Computed values

formula; space group; method; result; expt.
C12H16Br2MnN8; C2/c, no. 15; r2SCAN+rVV10; "energy above the convex hull 218 meV atom⁻¹; crystal binding energy relative to isolated atoms 4.59 eV per atom; density ρ 1.96 g/cm3"; -
Sr3In2O5F2; I4/mmm, no. 139; DFT-r2SCAN; "energy above the convex hull 108 meV atom⁻¹; crystal binding energy relative to isolated atoms 4.93 eV per atom; density ρ 5.47 g/cm3"; -
InVO4; I4_1/amd, no. 141; DFT-r2SCAN; "energy above the convex hull 61 meV atom⁻¹; crystal binding energy relative to isolated atoms 5.29 eV per atom; density ρ 5.20 g/cm3"; InVO4 (phase not stated): density 4.61 g/cm³ (crystalline phase)
N; P42/mnm; r2SCAN+rVV10; "energy above the convex hull 0.0 meV atom⁻¹; crystal binding energy relative to isolated atoms 4.84 eV per atom; density ρ 1.15 g/cm3"; "N (solid): cohesive energy 4.92 eV per atom; N2 (solid, Pa-3): density 1.03 g/cm³ (corrected to 0 K)"
Mn2VBr6; C2/m, no. 12; r2SCAN+U+rVV10; "energy above the convex hull 0.0 meV atom⁻¹; density ρ 4.46 g/cm3"; -
Fr2AgInCl6; Fm-3m; r2SCAN+rVV10; "energy above the convex hull 0.0 meV atom⁻¹; density ρ 5.08 g/cm3; energy of formation including the spin-orbit interaction -1.726 eV per atom"; -
Na2CrU2Se6; C2/m, no. 12; r2SCAN+rVV10; "energy above the convex hull 69 meV atom⁻¹; crystal binding energy relative to isolated atoms 4.45 eV per atom; density ρ 6.03 g/cm3; energy of formation including the spin-orbit interaction -1.334 eV per atom"; -
K2Na3SiP3; Pnma, no. 62; r2SCAN+rVV10; "energy above the convex hull 0.0 meV atom⁻¹; crystal binding energy relative to isolated atoms 2.86 eV per atom; density ρ 1.98 g/cm3"; -
Cs3Rb3NiF8; R-3m, no. 166; r2SCAN+U; "energy above the convex hull 59 meV atom⁻¹; density ρ 4.04 g/cm3"; -
RbHf2Cl9; P2/c, no. 13; r2SCAN+rVV10; "energy above the convex hull 0.0 meV atom⁻¹; crystal binding energy relative to isolated atoms 4.41 eV per atom; density ρ 3.84 g/cm3; energy of formation including the spin-orbit interaction -2.239 eV per atom"; -
Tl2ScInO6; R3, no. 146; DFT-r2SCAN; "energy above the convex hull 35 meV atom⁻¹; crystal binding energy relative to isolated atoms 4.55 eV per atom; density ρ 8.38 g/cm3; energy of formation including the spin-orbit interaction -1.765 eV per atom"; -
MgZn2As2; P-3m1, no. 164; DFT-r2SCAN; "energy above the convex hull 0.0 meV atom⁻¹; crystal binding energy relative to isolated atoms 2.51 eV per atom; density ρ 5.33 g/cm3"; -